Simulation summary

DFT-r2SCAN gives Pd3Zn3Si (R-3m) an energy above hull of 101 meV/atom, a cohesive energy of 3.46 eV/atom, a states at Fermi level of 0.32 per eV per atom, an unenhanced Sommerfeld coefficient of 5.25 mJ/(mol K²) and a density of 8.51 g/cm³. DFT-r2SCAN predicts that FeTa3S6 (P6_322) has an isochoric heat capacity (50 K) of 42 J/(mol K), an isochoric heat capacity (100 K) of 108 J/(mol K), an isochoric heat capacity (200 K) of 189 J/(mol K), an isochoric heat capacity (298 K) of 218 J/(mol K), an isochoric heat capacity (600 K) of 241 J/(mol K) and an isochoric heat capacity (1000 K) of 246 J/(mol K). r2SCAN+U predicts that Mg2CrWO6 (P1) has an isochoric heat capacity (50 K) of 14 J/(mol K), an isochoric heat capacity (100 K) of 56 J/(mol K), an isochoric heat capacity (200 K) of 138 J/(mol K), an isochoric heat capacity (298 K) of 184 J/(mol K), an isochoric heat capacity (600 K) of 229 J/(mol K) and an isochoric heat capacity (1000 K) of 242 J/(mol K). PBEsol+DMFT predicts that Mn14FeGa (Amm2) has an electronic heat capacity coefficient γ of 112.66 mJ/(mol K²).